First-principles data

r2SCAN run on TbCrB4 in Pbam finished: shear modulus = 211 GPa, Young's modulus = 472 GPa, Poisson ratio = 0.12, density = 7.11 g/cm³, hydrostatic bulk modulus = 204 GPa, universal anisotropy index = 0.07